DFT results

formula  symmetry  functional  remark  result
Gd2S3-type Sc$_2$O$_3$  No. 62  r2SCAN  -  unit cell volume 206.4 Å³; number of atoms in the cell 20; volume per atom 10.32 Å³
MgZn2-type YRu$_2$  -  SevenNet-0 (machine-learned potential)  -  unit cell volume 216.1 Å³; number of atoms in the cell 12
Cr1 Mo4 Si3  No. 140  SevenNet-0 (machine-learned potential)  -  unit cell volume (32 atoms) 447.4 Å³; volume per atom 13.98 Å³
LiNbO3-type LiTaO$_3$  -  MACE-MPA-0 (machine-learned potential)  -  cell volume V (hexagonal axes, Z = 6) 326.0 Å³
B2 Bi1 Se6  No. 13  r2SCAN+rVV10  -  unit-cell volume (36 atoms) 1035 Å³
Al2 Mo1 Pt1  No. 123  PET-MAD-S 1.6 (machine-learned potential)  doubtful: it relaxed to a cell whose proportions differ from the given one's by over 8%  cell volume V 58.68 Å³; number of atoms in the cell 4
CsAgCaH4  I4mm  r2SCAN  -  volume of the conventional unit cell 284.0 Å³; number of atoms in the cell 14
RbBi3F10  Fm-3m  r2SCAN  -  unit cell volume 1740 Å³; number of formula units Z 8
Ba1 La1 Si2  No. 63  r2SCAN  -  unit cell volume (Z = 4) 474.2 Å³
C$_{12}$H$_{16}$OSi  No. 4  r2SCAN+rVV10  -  cell volume (Z = 2) 539.4 Å³
Mg3ZnO4  P-6m2  LDA  -  volume of the conventional unit cell (8 atoms) 86.68 Å³
CuPbH3  Pm-3m  PBE  -  unit cell volume 54.02 Å³; number of formula units Z 1
Ga3 In1 La4 O12  No. 2  PET-OMat-S (machine-learned potential)  -  volume of the unit cell 257.3 Å³; number of formula units Z 1
galena (PbS)  Fm-3m  r2SCAN0  -  unit cell volume 211.3 Å³; number of formula units Z 4; volume per atom 26.42 Å³
Cu4 Si2 Sr1  No. 65  r2SCAN  -  unit-cell volume (14 atoms) 219.5 Å³; volume per atom 15.68 Å³
O3 W1  No. 198  r2SCAN+U  -  cell volume 1085 Å³; number of atoms in the cell 64